Calculated properties

As1 Ca1 K1 in P4/nmm, no. 129 by PET-OMAD-S (machine-learned potential) → unit-cell volume 195.4 Å³, number of atoms in the cell 6
Co1 S5 Y7 in Cmcm, no. 63 by DFT (r2SCAN) → cell volume V 1166 Å³, number of atoms in the cell 52, volume per atom 22.43 Å³
NbCo2Al3 in P4/mmm by mBEEF → volume of the conventional unit cell 76.98 Å³, number of formula units Z 1
O6 Ru1 Sr2 Tc1 in P2_1/c, no. 14 by DFT (r2SCAN) → volume of the unit cell (20 atoms) 245.0 Å³
CuCoTiSe4 in Imma by DFT (r2SCAN) → conventional cell volume 542.0 Å³, number of atoms in the cell 28
LiSbTeO6 in R3 by DFT (r2SCAN) → conventional cell volume (hexagonal axes, Z = 3) 296.5 Å³
Y8C2Bi3Sb in Amm2 by hybrid DFT (HSE06) → cell volume V 735.3 Å³, number of formula units Z 2
Mg3HgO4 in C2/m by MACE-MPA-0 (machine-learned potential) → unit cell volume 175.3 Å³, number of formula units Z 2
Ag2 B2 S1 Se3 in C2, no. 5 by DFT (r2SCAN) → conventional cell volume 292.5 Å³, number of formula units Z 2
Pt1 Si2 Y3 Zn3 in P-62m, no. 189 by DFT (PBEsol) → unit-cell volume (9 atoms) 167.6 Å³, volume per atom 18.62 Å³
Al1 As4 Ga3 in P3m1, no. 156 by DFT (LDA) → volume of the conventional unit cell (8 atoms) 178.7 Å³
Pd1 Pt4 U1 in F-43m, no. 216 by DFT (PBEsol) → volume of the conventional unit cell 402.5 Å³, number of formula units Z 4
Al1 Cu3 Zn2 in Cmmm, no. 65 by SOGGA → cell volume V 148.7 Å³, number of atoms in the cell 12, volume per atom 12.39 Å³
rocksalt NaF by PET-MAD-S 1.6 (machine-learned potential) → unit cell volume (Z = 4) 97.17 Å³
P2 Ra3 S8 in P-3m1, no. 164 by r²SCAN+rVV10 → unit cell volume (13 atoms) 347.4 Å³
Ca3 Se4 Sr1 in Cmmm, no. 65 by r²SCAN+rVV10 → cell volume V 431.0 Å³, number of atoms in the cell 16